Calculations on lithium chromate(V) (Li$_3$CrO$_4$) (space group Pmn2$_1$) with r²SCAN+U yield a conventional cell volume (16 atoms) of 166.1 Å³ and a volume per atom of 10.38 Å³.
With SevenNet-0 (machine-learned potential), we obtain for lithium niobate (LiNbO$_3$) (space group C2/m) a conventional cell volume of 252.0 Å³ and a number of atoms in the cell of 20.
Calculations on LiFeZr2O6 (space group Amm2) with PET-OMat-S (machine-learned potential) (remark: not the ground state) yield a conventional cell volume (20 atoms) of 286.5 Å³ and a volume per atom of 14.32 Å³.
Calculations on ZrPd$_2$Ga (space group Fm$\bar{3}$m) with PET-OMAD-S (machine-learned potential) yield a conventional cell volume of 258.2 Å³ and a number of atoms in the cell of 16.
Calculations on potassium bismuth sulfide (KBiS$_2$) (space group R$\bar{3}$m) with LDA yield a conventional cell volume (hexagonal axes) of 306.4 Å³ and a number of atoms in the cell of 12.
Calculations on β-zinc molybdate with HSE06 yield a conventional cell volume (Z = 2) of 131.9 Å³ and a volume per atom of 10.99 Å³.
With PBEsol, we obtain for lutetium niobate (LuNbO$_4$) (space group Cmcm) a conventional cell volume (Z = 4) of 370.5 Å³.
With r²SCAN+U, we obtain for La$_2$CuFeO$_6$ (space group R$\bar{3}$) a conventional cell volume (hexagonal axes) of 354.3 Å³ and a number of formula units Z of 3.
With HISS, we obtain for Ga2Al2TeS3Se2 (space group P1) a conventional cell volume (10 atoms) of 248.1 Å³ and a volume per atom of 24.81 Å³.
Calculations on La2Rh3Pt (space group R-3m) with revTPSS yield a conventional cell volume (hexagonal axes) of 333.7 Å³ and a number of atoms in the cell of 18.
With MACE-MPA-0 (machine-learned potential), we obtain for InGaB$_2$N$_3$Sb (space group Cm) a conventional cell volume of 270.1 Å³ and a number of atoms in the cell of 16.
With HSE03, we obtain for LaOsSi3 (space group Fmm2) a conventional cell volume (Z = 4) of 363.9 Å³.
Calculations on Ti$_3$ZnIn$_2$ (space group P4/mmm) with PBEsol yield a conventional cell volume of 103.4 Å³, a number of formula units Z of 1 and a volume per atom of 17.24 Å³.
Calculations on ilmenite-type ZnGeO3 (space group R-3) with r²SCANh yield a conventional cell volume (hexagonal axes) of 293.1 Å³ and a number of formula units Z of 6.
With r2SCAN, we obtain for La3AlN (space group P63/mmc) a conventional cell volume (Z = 6) of 798.6 Å³.
With PET-OMat-S (machine-learned potential), we obtain for Ti3TaCo4Si4 (space group Pmm2) a conventional cell volume (Z = 1) of 157.2 Å³.